InAlAs$_{2}$(001) contacted by YSb by r2SCAN meta-GGA → areal energy density of the interface -0.56 J/m2
6H-SiC(0001) contacted by Zr$_{2}$Si by r2SCAN meta-GGA → areal energy density of the interface 1.49 J/m2
6H-SiC(0001) contacted by RhPb$_{2}$ by r2SCAN meta-GGA → areal energy density of the interface 1.18 J/m2
diamond(001) contacted by HfNi$_{2}$Si$_{2}$ by r2SCAN meta-GGA → areal energy density of the interface 3.87 J/m2
Si(111) contacted by Mo$_{5}$Si$_{3}$, with Zn segregated at the interface by r2SCAN meta-GGA → areal energy density of the interface 1.37 J/m2
AlGaAs$_{2}$(001) contacted by V$_{5}$Si$_{3}$ by r2SCAN meta-GGA → areal energy density of the interface 1.49 J/m2
3C-SiC(001) contacted by LaSn$_{3}$ by r2SCAN meta-GGA → areal energy density of the interface 1.68 J/m2
diamond(111) contacted by LaRh$_{2}$ by r2SCAN meta-GGA → areal energy density of the interface 3.64 J/m2
6H-SiC(0001) contacted by TiP by r2SCAN meta-GGA → areal energy density of the interface 2.27 J/m2
InAlP$_{2}$(110) contacted by VGe$_{2}$ by r2SCAN meta-GGA → areal energy density of the interface 1.04 J/m2
ScSe on 4H-SiC(0001) by r2SCAN meta-GGA → areal energy density of the interface 1.33 J/m2
4H-SiC(0001) contacted by ScCu by r2SCAN meta-GGA → areal energy density of the interface 0.93 J/m2